r²SCAN+U gives MnIn2F8 (space group C2/m) a phonon entropy S_ph(50 K) of 25 J/(mol K), a phonon entropy S_ph(100 K) of 84 J/(mol K), a phonon entropy S_ph(200 K) of 196 J/(mol K), a phonon entropy S_ph(298 K) of 284 J/(mol K), a phonon entropy S_ph(600 K) of 460 J/(mol K) and a phonon entropy S_ph(1000 K) of 596 J/(mol K).
r2SCAN predicts that Lu₄Zr₃O₁₂ (space group P-1, #2) has a phonon entropy S_ph(50 K) of 27 J/(mol K), a phonon entropy S_ph(100 K) of 99 J/(mol K), a phonon entropy S_ph(200 K) of 255 J/(mol K), a phonon entropy S_ph(298 K) of 390 J/(mol K), a phonon entropy S_ph(600 K) of 678 J/(mol K) and a phonon entropy S_ph(1000 K) of 910 J/(mol K).
r2SCAN gives ZrTa₂N (space group P4/nmm, #129) a phonon entropy S_ph(50 K) of 10.0 J/(mol K), a phonon entropy S_ph(100 K) of 36.4 J/(mol K), a phonon entropy S_ph(200 K) of 82.0 J/(mol K), a phonon entropy S_ph(298 K) of 115.2 J/(mol K), a phonon entropy S_ph(600 K) of 180.0 J/(mol K) and a phonon entropy S_ph(1000 K) of 229.6 J/(mol K).
In the lab, Tl2CrO4 (orthorhombic, Pnma) shows a standard entropy of 247 J/(mol K) (298 K). r2SCAN predicts that thallium chromate (Tl₂CrO₄) (space group C2/m, #12) has a phonon entropy S_ph(50 K) of 60.9 J/(mol K), a phonon entropy S_ph(100 K) of 117.6 J/(mol K), a phonon entropy S_ph(200 K) of 193.2 J/(mol K), a phonon entropy S_ph(298 K) of 245.7 J/(mol K), a phonon entropy S_ph(600 K) of 352.1 J/(mol K) and a phonon entropy S_ph(1000 K) of 436.8 J/(mol K).